Ruddlesden–Popper Na2La2Ti3O10 | r2SCAN | magnetic moment per formula unit: 0.00 μB
Fe2Pt3 (Fdd2) | r2SCAN | magnetic moment per formula unit: 7.72 μB
FeMnGe (P63/mmc) | PBEsol (remark: other calculations of this phase find no net moment) | magnetic moment per formula unit: 4.47 μB
sodium plumbite (Pbcn) | r2SCAN+rVV10 | magnetic moment per formula unit: 0.00 μB
Cs3BiO3 (P2_13) | HSE06 | magnetic moment per formula unit: 0.00 μB
AgCuPtF6 (P4_2nm) | r2SCAN+U | magnetic moment per formula unit: 0.00 μB
tetragonal InTe (I4/mcm) | r2SCAN | magnetic moment per formula unit: 0.00 μB
Sc3RhPt2Sn3 (P-62m) | PBE | magnetic moment per formula unit: 0.00 μB
Li2TiTeO6 (Pnn2) | r2SCAN | magnetic moment per formula unit: 0.00 μB
Cr3GeTe3 (P6_3/m) | r2SCAN | magnetic moment per formula unit: 0.00 μB
NpFe2Si2 (I4/mmm) | LDA (VWN) (remark: other calculations of this phase find no net moment) | magnetic moment per formula unit: 2.76 μB
Ni5Ti3O12 (R3) | r2SCAN+U (remark: the magnetic order is undecided) | magnetic moment per formula unit: 4.0 μB
CoPdF4 (Cmmm) | PBE (remark: another spin order may be lower) | magnetic moment per formula unit: 1.27 μB
Mn2Pd3Cu (P4/mmm) | BEEF-vdW | magnetic moment per formula unit: 0.00 μB
Mg2IrAg (P4/mmm) | r2SCAN+rVV10 | magnetic moment per formula unit: 0.00 μB
RbAg2In3 (Cmcm) | r2SCAN | magnetic moment per formula unit: 0.00 μB
Sc2Co4SnGe (P4/nmm) | HISS (remark: another spin order may be lower) | magnetic moment per formula unit: 6.21 μB
rutile NiF2 (P42/mnm) | PBE (remark: not the ground state) | magnetic moment per formula unit: 0.00 μB
Ni9ZnSn2 (P4/mmm) | r2SCAN | magnetic moment per formula unit: 2.06 μB
WNiIr (P2_1/m) | r2SCAN | magnetic moment per formula unit: 0.00 μB
CsCrWCl6 (C2) | r2SCAN+U | magnetic moment per formula unit: 0.00 μB
Sr4In2O7 (P2_1/c) | r2SCAN | magnetic moment per formula unit: 0.00 μB
BaRh2 (P6/mmm) | PBE | magnetic moment per formula unit: 1.19 μB
LiBaAs (P6_3/mmc) | PBE | magnetic moment per formula unit: 0.00 μB
Ti2MoCu (P4/mmm) | r2SCAN | magnetic moment per formula unit: 0.00 μB
TiCu3 (P4/mmm) | TM (remark: doubtful; another spin order may be lower) | magnetic moment per formula unit: 0.96 μB
Hf2CuGe4 (Cmcm) | LDA | magnetic moment per formula unit: 0.00 μB
InMnVBr6 (P312) | mBEEF (remark: another spin order may be lower) | magnetic moment per formula unit: 7.00 μB
Sc4NiSi5 (Pmmn) | PBE | magnetic moment per formula unit: 0.00 μB
NbMo2Re (Immm) | r2SCAN | magnetic moment per formula unit: 0.00 μB
MnPaBr6 (R-3) | r2SCAN+U+rVV10 | magnetic moment per formula unit: 6.0 μB
Ba3BiC3H3TeIF6 (P3) | rev-vdW-DF2 | magnetic moment per formula unit: 0.00 μB